r2SCAN+rVV10 gives C₁₀H₈Cu₃I₃N₂S in P1̄ a conventional cell volume (54 atoms) of 750.6 Å³ and a volume per atom of 13.90 Å³. PET-OMat-S (machine-learned potential) gives As₂Bi₂HgIn in Pm a conventional cell volume (Z = 1) of 171.4 Å³. DFT-r2SCAN predicts that InPtSn in F4̄3m has a conventional cell volume of 265.7 Å³ and a number of atoms in the cell of 12. DFT-PBEsol predicts that Nb₂S₈VW in Cmmm has a conventional cell volume of 446.7 Å³ and a number of formula units Z of 2. PBE+D3(BJ) predicts that BaSnF₄ (barium tin tetrafluoride) in P4/nmm has a conventional cell volume (12 atoms) of 211.1 Å³. PET-OMat-S+D3(BJ) (machine-learned potential) predicts that InN₃Sc₂ in I4/mmm has a conventional cell volume of 140.9 Å³, a number of formula units Z of 2 and a volume per atom of 11.74 Å³. DFT-PBE gives MgCdZn4O6 in Cm a conventional cell volume (24 atoms) of 312.0 Å³. r2SCAN+rVV10 predicts that RhSbAs in P21/c has a conventional cell volume of 234.2 Å³ and a number of formula units Z of 4. r2SCAN+D3(BJ) predicts that Ge₂HfN₄ in I4̄2d has a conventional cell volume (28 atoms) of 322.1 Å³. DFT-r2SCAN gives CuAsF₆ (copper(I) hexafluoroarsenate) in C2/m a conventional cell volume of 219.2 Å³ and a number of formula units Z of 2. DFT (LDA) predicts that Al₃AsBi₃Ga in P3m1 has a conventional cell volume (8 atoms) of 228.8 Å³. DFT (LDA) predicts that Hf2Cd in I4/mmm has a conventional cell volume (6 atoms) of 121.1 Å³. PET-OMat-S (machine-learned potential) predicts that GeN₄Si₂ in P2₁/m has a conventional cell volume (14 atoms) of 158.0 Å³ and a volume per atom of 11.28 Å³. MACE-MPA-0 (machine-learned potential) gives Ga₄S₇Sn in Pc a conventional cell volume of 591.9 Å³ and a number of atoms in the cell of 24. DFT (LDA) gives KNaPRb in P6₃mc a conventional cell volume (Z = 2) of 236.8 Å³. DFT-PBEsol gives fluorite-type nickel disilicide a conventional cell volume of 156.5 Å³, a number of formula units Z of 4 and a volume per atom of 13.04 Å³. DFT-PBE gives rhombohedral lanthanum iron oxide a conventional cell volume (hexagonal axes, Z = 6) of 352.9 Å³. Stillinger-Weber (force field) gives Cd4Zn2SeS3Te2 in C2 a conventional cell volume of 629.3 Å³ and a number of formula units Z of 2. PET-OMat-S (machine-learned potential) gives ordered Sn₀.₅Ge₀.₅O₂ in R3̄m a conventional cell volume (hexagonal axes, 36 atoms) of 903.5 Å³. HSEsol gives PtSi2P2 in P21/c a conventional cell volume of 162.3 Å³, a number of formula units Z of 2 and a volume per atom of 16.23 Å³. DFT-r2SCAN gives La₂MgO₂Se₂ in P4̄m2 a conventional cell volume of 153.0 Å³ and a number of atoms in the cell of 7. DFT-PBEsol gives Si₂TaZr₂ in P4/mbm a conventional cell volume (10 atoms) of 172.3 Å³. CHGNet 0.3.0 (machine-learned potential) gives rock-salt lead monotelluride in Fm3̄m a conventional cell volume of 284.2 Å³ and a number of formula units Z of 4. DFT-PBE predicts that Li3BeMnN4 in P-42m has a conventional cell volume (Z = 1) of 96.84 Å³.